{"compound": "SrMnB2O5", "space_group": "Pbca", "method": "r2SCAN+U", "hole effective mass along a [m_0]": 2.9, "effective hole mass parallel to b [m_0]": 22}
{"compound": "YMg14Mn", "space_group": "P-6m2", "method": "r2SCAN + spin-orbit coupling", "spin magnetization [T]": 0.15}
{"compound": "Hg4CdS5", "space_group": "P3m1", "method": "r2SCAN+rVV10", "shear modulus G [GPa]": 14, "elastic modulus [GPa]": 38}
{"compound": "SrOs2F11", "space_group": "I4/mcm", "method": "DFT-r2SCAN", "paramagnetic Curie–Weiss temperature [K]": 268}
{"compound": "In2BiS4", "space_group": "Imma", "system": "under uniaxial strain of +4.5% in the [010] direction", "method": "DFT-HSE06", "calculated energy band gap [eV]": 0.00}
{"compound": "CrRu5Ga4", "space_group": "P4/mmm", "method": "DFT-r2SCAN", "formation enthalpy [eV per atom]": -0.27}
{"compound": "ZnCN2", "space_group": "I-42d", "system": "hole-type charge carriers", "method": "r2SCAN + spin-orbit coupling", "Seebeck coefficient at 600 K and a carrier concentration of 1e+18 cm⁻³ [μV/K]": 786, "Seebeck coefficient at 600 K and a carrier concentration of 1e+19 cm⁻³ [μV/K]": 587, "Seebeck coefficient at 600 K and a carrier concentration of 1e+20 cm⁻³ [μV/K]": 389, "Seebeck coefficient at 600 K and a carrier concentration of 1e+21 cm⁻³ [μV/K]": 194}
{"compound": "takedaite (Ca3(BO3)2)", "system": "Si(B) defect", "method": "r2SCAN with HSE06 band edges", "zero-phonon line energy E_ZPL for capture of a hole by the defect with charge 0 [eV]": 3.43, "Franck-Condon shift dFC for capture of a hole by a center of charge 0 [eV]": 1.67, "average phonon energy ⟨ħω⟩ for hole trapping at a defect of charge 0 [meV]": 70, "lower bound on the Huang–Rhys factor S for hole capture in charge state 0": 24.1, "classical barrier for nonradiative hole capture in charge state 0 [eV]": 0.46, "peak emission energy Eem for hole capture at charge 0 (if radiative) [eV]": 1.76}
{"compound": "Cs3KV4N8", "space_group": "P-4m2", "method": "DFT-r2SCAN", "mixing energy relative to CsVN2 and KVN2 in the Fd-3m structure [meV/atom]": -2.186}
{"compound": "WC-type MoC", "experiment": "density 8.65 g/cm³ (γ, hexagonal); MoC (hexagonal): Poisson's ratio 0.204", "method": "DFT-r2SCAN", "shear modulus G [GPa]": 254, "elastic modulus [GPa]": 618, "negative ratio of transverse to axial strain": 0.22, "D_calc [g/cm^3]": 8.67, "K [GPa]": 362, "universal elastic anisotropy index": 0.16}
{"compound": "SnBrCl", "space_group": "Pnma", "method": "r2SCAN+rVV10", "energy separation between the two highest valence bands [eV]": 0.00}
{"compound": "TaNbCSe2", "system": "sheet, two layers, turned 180°, Se over Nb", "method": "r2SCAN+D3(BJ)", "unit-cell parameter a [Å]": 3.321, "average nearest-neighbor distance [Å]": 2.386, "vertical distance between the top and bottom atoms [Å]": 14.88, "centre-to-centre interlayer spacing [Å]": 9.009}